DFT results

Compound; Space group; Theory; Result
BaCuCo2F8; P-1; r2SCAN+U; "n-type DOS effective mass 32 m_0; effective DOS N_c (T = 300 K) 4.6e+21 cm^-3; energy distance to the next-lowest conduction band with the same spin orientation 2.13 eV; hole effective mass 21 m_0; density of states effective mass of holes 18 m_0; N_V (300 K) 1.9e+21 cm^-3"
C₁₀H₁₁NOS; P1̄; r2SCAN+rVV10; "n-type DOS effective mass 4.2 m_0; effective DOS N_c (T = 300 K) 2.2e+20 cm^-3; CB1–CB2 separation 0.17 eV; hole effective mass 7.1 m_0; density of states effective mass of holes 7.8 m_0; N_V (300 K) 5.5e+20 cm^-3"
Cs3Pb2MgF9; P-3m1; DFT-r2SCAN; "n-type DOS effective mass 0.75 m_0; effective DOS N_c (T = 300 K) 1.6e+19 cm^-3; CB1–CB2 separation 0.10 eV; hole effective mass 2.2 m_0; density of states effective mass of holes 2.9 m_0; N_V (300 K) 1.2e+20 cm^-3"
RbY₂AgSe₄; Cmcm; r2SCAN+rVV10; "n-type DOS effective mass 1.5 m_0; effective DOS N_c (T = 300 K) 4.5e+19 cm^-3; CB1–CB2 separation 0.00 eV; hole effective mass 0.65 m_0; density of states effective mass of holes 0.81 m_0; N_V (300 K) 1.8e+19 cm^-3"
AgAlS₂; R3̄m; DFT-r2SCAN; "n-type DOS effective mass 1.2 m_0; effective DOS N_c (T = 300 K) 3.4e+19 cm^-3; CB1–CB2 separation 1.76 eV; hole effective mass 0.75 m_0; density of states effective mass of holes 3.0 m_0; N_V (300 K) 1.3e+20 cm^-3"
AgNpH₂Cl₈; P1̄; r2SCAN+rVV10; "n-type DOS effective mass 5.3 m_0; effective DOS N_c (T = 300 K) 3.1e+20 cm^-3; energy distance to the next-lowest conduction band with the same spin orientation 0.18 eV; hole effective mass 1.3 m_0; density of states effective mass of holes 6.0 m_0; N_V (300 K) 3.7e+20 cm^-3"
CoZr₂S₄; Cm; DFT-r2SCAN; "n-type DOS effective mass 0.54 m_0; effective DOS N_c (T = 300 K) 1e+19 cm^-3; energy distance to the next-lowest conduction band with the same spin orientation 0.33 eV; energy distance to the bottom of the conduction band of opposite spin 0.13 eV; hole effective mass 2.1 m_0; density of states effective mass of holes 2.8 m_0"
AgCuAsO₄; I4̄; DFT-r2SCAN; "n-type DOS effective mass 11 m_0; effective DOS N_c (T = 300 K) 8.9e+20 cm^-3; energy distance to the next-lowest conduction band with the same spin orientation 0.69 eV; hole effective mass 3.5 m_0; density of states effective mass of holes 5.5 m_0; N_V (300 K) 3.3e+20 cm^-3"
Li4SeS; I41/amd; DFT-r2SCAN; "n-type DOS effective mass 0.70 m_0; effective DOS N_c (T = 300 K) 1.5e+19 cm^-3; CB1–CB2 separation 0.00 eV; hole effective mass 1.2 m_0; density of states effective mass of holes 2.5 m_0; N_V (300 K) 1e+20 cm^-3"
BaPt₂S₃; P4₁2₁2; DFT-r2SCAN; "n-type DOS effective mass 1.3 m_0; effective DOS N_c (T = 300 K) 3.8e+19 cm^-3; CB1–CB2 separation 0.00 eV; hole effective mass 6.0 m_0; density of states effective mass of holes 8.3 m_0; N_V (300 K) 6e+20 cm^-3"
CuAlBr₄; P4̄2c; r2SCAN+rVV10; "n-type DOS effective mass 0.32 m_0; effective DOS N_c (T = 300 K) 4.6e+18 cm^-3; CB1–CB2 separation 1.15 eV; hole effective mass 5.0 m_0; density of states effective mass of holes 3.8 m_0; N_V (300 K) 1.9e+20 cm^-3"
NaFe(PO₄)F; Pbcn; r2SCAN+U; "n-type DOS effective mass 28 m_0; effective DOS N_c (T = 300 K) 3.8e+21 cm^-3; energy distance to the next-lowest conduction band with the same spin orientation 0.00 eV; hole effective mass 33 m_0; density of states effective mass of holes 17 m_0; N_V (300 K) 1.8e+21 cm^-3"
CsLuSe2; R-3m; r2SCAN+rVV10; "n-type DOS effective mass 1.1 m_0; effective DOS N_c (T = 300 K) 2.9e+19 cm^-3; CB1–CB2 separation 1.75 eV; hole effective mass 0.68 m_0; density of states effective mass of holes 1.4 m_0; N_V (300 K) 4.4e+19 cm^-3"
Rb₂Pt₃Se₄; Fmmm; r2SCAN+rVV10; "n-type DOS effective mass 1.3 m_0; effective DOS N_c (T = 300 K) 3.9e+19 cm^-3; CB1–CB2 separation 0.56 eV; hole effective mass 0.73 m_0; density of states effective mass of holes 0.76 m_0; N_V (300 K) 1.7e+19 cm^-3"
Li₄InSbO₆; C2; DFT-r2SCAN; "n-type DOS effective mass 0.46 m_0; effective DOS N_c (T = 300 K) 7.8e+18 cm^-3; CB1–CB2 separation 3.12 eV; hole effective mass 2.5 m_0; density of states effective mass of holes 5.4 m_0; N_V (300 K) 3.2e+20 cm^-3"
Na₂HgOBr₂; Cmcm; r2SCAN+rVV10; "n-type DOS effective mass 0.57 m_0; effective DOS N_c (T = 300 K) 1.1e+19 cm^-3; CB1–CB2 separation 2.43 eV; hole effective mass 4.9 m_0; density of states effective mass of holes 12 m_0; N_V (300 K) 1e+21 cm^-3"
Pb₃Te₂At₂; C2/m; r2SCAN+rVV10; "n-type DOS effective mass 0.37 m_0; effective DOS N_c (T = 300 K) 5.7e+18 cm^-3; CB1–CB2 separation 0.38 eV; hole effective mass 0.22 m_0; density of states effective mass of holes 0.54 m_0; N_V (300 K) 1e+19 cm^-3"
KBa₂CeF₈; I4̄m2; r2SCAN+U; "n-type DOS effective mass 41 m_0; effective DOS N_c (T = 300 K) 6.7e+21 cm^-3; energy distance to the next-lowest conduction band with the same spin orientation 0.00 eV; energy distance to the bottom of the conduction band of opposite spin 0.84 eV; density of states effective mass of holes 25 m_0; N_V (300 K) 3.1e+21 cm^-3"
AgC₂O₂; P2₁/c; r2SCAN+rVV10; "n-type DOS effective mass 0.59 m_0; effective DOS N_c (T = 300 K) 1.1e+19 cm^-3; CB1–CB2 separation 0.88 eV; hole effective mass 2.7 m_0; density of states effective mass of holes 4.6 m_0; N_V (300 K) 2.4e+20 cm^-3"
MgNbIrZn; F-43m; DFT-r2SCAN; "n-type DOS effective mass 0.83 m_0; effective DOS N_c (T = 300 K) 1.9e+19 cm^-3; CB1–CB2 separation 0.18 eV; hole effective mass 0.64 m_0; density of states effective mass of holes 2.9 m_0; N_V (300 K) 1.2e+20 cm^-3"
Sc₂(SO₄)₃; R3̄c; DFT-r2SCAN; "n-type DOS effective mass 15 m_0; effective DOS N_c (T = 300 K) 1.5e+21 cm^-3; CB1–CB2 separation 0.00 eV; hole effective mass 3.7 m_0; density of states effective mass of holes 3.5 m_0; N_V (300 K) 1.6e+20 cm^-3"
RbLi₃Ta₄O₁₂; Im3̄; DFT-r2SCAN; "n-type DOS effective mass 0.81 m_0; effective DOS N_c (T = 300 K) 1.8e+19 cm^-3; CB1–CB2 separation 0.00 eV; hole effective mass 6.5 m_0; density of states effective mass of holes 29 m_0; N_V (300 K) 3.8e+21 cm^-3"
CsNi(SeO4)2; R-3; r2SCAN+U; "n-type DOS effective mass 9.5 m_0; effective DOS N_c (T = 300 K) 7.4e+20 cm^-3; energy distance to the next-lowest conduction band with the same spin orientation 1.96 eV; hole effective mass 14 m_0; density of states effective mass of holes 13 m_0; N_V (300 K) 1.1e+21 cm^-3"
BaIn2O4; Fd-3m; DFT-r2SCAN; "n-type DOS effective mass 0.32 m_0; effective DOS N_c (T = 300 K) 4.5e+18 cm^-3; CB1–CB2 separation 3.82 eV; hole effective mass 11 m_0; density of states effective mass of holes 32 m_0; N_V (300 K) 4.5e+21 cm^-3"
C₆H₁₀N₂Na₂O₁₀S₂Zn; P2₁/c; r2SCAN+rVV10; "n-type DOS effective mass 1.4 m_0; effective DOS N_c (T = 300 K) 4.2e+19 cm^-3; CB1–CB2 separation 0.11 eV; hole effective mass 11 m_0; density of states effective mass of holes 6.7 m_0; N_V (300 K) 4.3e+20 cm^-3"
SrDy2CuO5; Pnma; DFT-r2SCAN; "n-type DOS effective mass 12 m_0; effective DOS N_c (T = 300 K) 1.1e+21 cm^-3; energy distance to the next-lowest conduction band with the same spin orientation 0.00 eV; hole effective mass 14 m_0; density of states effective mass of holes 14 m_0; N_V (300 K) 1.4e+21 cm^-3"
C₇H₈N₂O₄S; P1̄; r2SCAN+rVV10; "n-type DOS effective mass 9.5 m_0; effective DOS N_c (T = 300 K) 7.3e+20 cm^-3; CB1–CB2 separation 0.06 eV; hole effective mass 12 m_0; density of states effective mass of holes 11 m_0; N_V (300 K) 9.6e+20 cm^-3"
RbBiBeS₃; P2₁/m; r2SCAN+rVV10; "n-type DOS effective mass 1.2 m_0; effective DOS N_c (T = 300 K) 3.4e+19 cm^-3; CB1–CB2 separation 0.91 eV; hole effective mass 1.5 m_0; density of states effective mass of holes 4.6 m_0; N_V (300 K) 2.5e+20 cm^-3"
RaBiO₂Br; Cmcm; r2SCAN+rVV10; "n-type DOS effective mass 1.2 m_0; effective DOS N_c (T = 300 K) 3.2e+19 cm^-3; CB1–CB2 separation 0.59 eV; hole effective mass 2.8 m_0; density of states effective mass of holes 5.8 m_0; N_V (300 K) 3.5e+20 cm^-3"
KGaPaBr₆; P3̄1c; r2SCAN+rVV10; "n-type DOS effective mass 24 m_0; effective DOS N_c (T = 300 K) 3e+21 cm^-3; energy distance to the next-lowest conduction band with the same spin orientation 0.00 eV; energy distance to the bottom of the conduction band of opposite spin 0.40 eV; density of states effective mass of holes 23 m_0; N_V (300 K) 2.8e+21 cm^-3"
C10H12O4S; P21; r2SCAN+rVV10; "n-type DOS effective mass 9.2 m_0; effective DOS N_c (T = 300 K) 7e+20 cm^-3; CB1–CB2 separation 0.00 eV; hole effective mass 4.7 m_0; density of states effective mass of holes 10 m_0; N_V (300 K) 8e+20 cm^-3"
C₁₆H₆O₈Zn₂; C2/c; r2SCAN+rVV10; "n-type DOS effective mass 10 m_0; effective DOS N_c (T = 300 K) 8.3e+20 cm^-3; CB1–CB2 separation 0.00 eV; hole effective mass 11 m_0; density of states effective mass of holes 6.9 m_0; N_V (300 K) 4.5e+20 cm^-3"